Calculations on 151Eu Mössbauer spectroscopy of triclinic Eu2(HPO3)3 (space group P-1) with DFT-r2SCAN yield a site-averaged isomer shift δIS (rel. to EuF3) of 1.4 mm/s.
Calculations on 151Eu Mössbauer spectroscopy of orthorhombic Eu3Mn2CmO8 (space group Amm2) with DFT-r2SCAN yield a site-averaged isomer shift δIS (rel. to EuF3) of -7.5 mm/s.